First-principles data

Crystal	Symmetry	Theory	Enthalpy of formation [eV per atom]
W3NbS7Te	P3m1	SCAN+rVV10	-0.84
Ag2Cu5	I4/mmm	DFT-r2SCAN	0.06
SnPd3Ca2	R-3m	DFT-r2SCAN	-0.81
Sn3CuBa3	C2/m	DFT-r2SCAN	-0.63